Simulation summary

Bi2ZnCrO6 in P1 by r²SCAN+U => second-order elastic constant C44 47.3 GPa, second-order elastic constant C55 48.8 GPa, second-order elastic constant C66 24.0 GPa, second-order elastic constant C14 -25.6 GPa, second-order elastic constant C15 -9.7 GPa, second-order elastic constant C16 -7.8 GPa
C42H24N16Se2 in P-1, triclinic by r²SCAN+D3(BJ) => density ρ 1.593 g cm⁻³, mean nearest-neighbour distance 1.181 Å, length of lattice vector a 6.884 Å, cell parameter along the b axis 11.74 Å, lattice parameter c 11.90 Å, ⟨dNN⟩ (Se site, 2-fold coordination) 1.470 Å